DFT results

formula; space group; system; method; remark; charge-state transition level (2+/0) referenced to the VBM [eV]; charge-state transition level (2+/0) under the CBM [eV]
Ag6W3O20Te4; C2/c; O-site vacancy (VO), 8f site at (0.21, 0.06, 0.34); r²SCAN with HSE06 band edges; further charges may be stable; 1.59; 2.29
SnCdAg2S4; I-42m; Sn-site vacancy (VSn); HSE06; further charges may be stable; 0.88; 0.43